| Compound | Space group | System | Theory | Remark | Surface formation energy [J m⁻²] |
|---|---|---|---|---|---|
| (100)-oriented Nb3Co8 surface | C2/m, #12 | 4.0 Å thin film | PBE | - | 2.54 |
| (10-13)-oriented SrBeSi surface | P6_3/mmc, #194 | - | r2SCAN | - | 1.11 |
| (010)-oriented TiPtSi2 surface | Pmc2_1, #26 | 9.4 Å thin film | LDA | doubtful: it includes the strain energy of another functional's geometry | 1.66 |
| AuPbSn | P63mc | (10-12) surface | r2SCAN+rVV10 | perhaps lowered by a distortion | 0.63 |
| (110)-oriented AuLiGa surface | F-43m, #216 | 6.4 Å thin film | PET-MAD-S 1.6 (machine-learned potential) | - | 0.63 |
| (101)-oriented LiSr2CuO4 surface | I4/mmm, #139 | alternate slab termination | r2SCAN | may be polar | 1.06 |
| (311)-oriented RbBaPt4 surface | F-43m, #216 | - | r2SCAN+rVV10 | - | 1.24 |
| (11-20)-oriented Y4AgHg2In surface | R-3m, #166 | 7.8 Å thin film | r2SCAN+rVV10 | doubtful: it includes the strain energy of another functional's geometry | 1.16 |
| (110)-oriented AlSb surface | - | 17.6 Å thin film | PET-MAD-S 1.6 (machine-learned potential) | - | 0.66 |
| Cs3Cu5O4 | C2/m | (100) surface | r2SCAN+rVV10 | - | 0.26 |
| (010)-oriented RhPtO4 surface | Cmmm, #65 | 9.6 Å thin film | PBEsol | - | 1.09 |
| (001)-oriented ZrGeTe surface | I4/mmm, #139 | - | r2SCAN | - | 0.01 |